formula  symmetry  case  functional  remark  result
Al9Co2  P21/c, monoclinic  -  r2SCAN meta-GGA  -  shear modulus G 83 GPa; Young's modulus of elasticity 200 GPa
SnMnCa  P4/nmm, tetragonal  (100) surface plane, outermost layer a half layer of SnMnCa, subsurface SnMnCa, from the bulk band edges  HSE06 hybrid DFT  -  surface ionization potential (IP) 3.94 eV
Ag5LiCl6  C2/m, monoclinic  -  HSE06 hybrid DFT  -  calculated energy band gap 2.70 eV
Zn2Rh3Ni  Cmmm, orthorhombic  -  r2SCAN + spin-orbit coupling  -  Ni orbital moment for magnetization along the b axis 0.081 μ_B; μ_orb of Ni (spins ∥ c) 0.072 μ_B
URbF6  R-3, rhombohedral  -  SevenNet-0 (machine-learned potential)  without LO-TO splitting  ω_max(Γ) 557 1/cm
hcp gold  -  -  SevenNet-0 (machine-learned potential)  -  softest optical mode frequency at q = 0 (negative if unstable) 34.68 1/cm
ZnSSe (87.5% Se)/Ge (substrate: Ge(110))  -  -  HSE06 + spin-orbit coupling  this method failed a lab check: barrier for electrons  conduction band lineup (Ge measured from ZnS0.125Se0.875) -0.024 eV
CuLuSb2  P4/nmm, tetragonal  -  r2SCAN meta-GGA  -  mean net atomic charge of Lu from Bader analysis 1.65 e; mean net atomic charge of Cu from Bader analysis -0.11 e; mean net atomic charge of Sb from Bader analysis -0.77 e
ErO2H2Cl  P21/m, monoclinic  -  HSE06 hybrid DFT  4f levels left out  calculated direct band gap 6.25 eV
BGGSe  P1, triclinic  -  r2SCAN and r2SCAN+rVV10  signs depend on the cell's orientation  ionic contribution to the Pockels coefficient r11 -0.39 pm/V; ionic contribution to the Pockels coefficient r22 -1.15 pm/V; ionic contribution to the Pockels coefficient r12 -0.88 pm/V; ionic contribution to the Pockels coefficient r61 -0.60 pm/V; ionic contribution to the Pockels coefficient r43 0.15 pm/V; ionic contribution to the Pockels coefficient r33 -1.28 pm/V
RbDyO2  R-3m  interstitial Rb  HSE06 hybrid DFT  further charges may be stable; 4f levels left out  (+/0) thermodynamic transition level above the valence band edge 5.04 eV; (+/0) thermodynamic transition level below the conduction band edge 0.04 eV
Al2ZnGeN4  Pmn21, orthorhombic  -  r2SCAN+rVV10, quasi-harmonic to first order  -  average linear CTE at 300 K (r2SCAN) 3.8 10⁻⁶/K; r2SCAN average linear TEC in the range 300–1000 K 5.4 10⁻⁶/K; average Grüneisen parameter at 300 K (r2SCAN) 0.89; constant-volume thermal pressure coefficient at 300 K from the r2SCAN functional 2.21 MPa/K; r2SCAN lattice thermal expansion coefficient (1/a)(da/dT) at 300 K 4.5 10⁻⁶/K; r2SCAN b-axis CTE at 300 K 3.6 10⁻⁶/K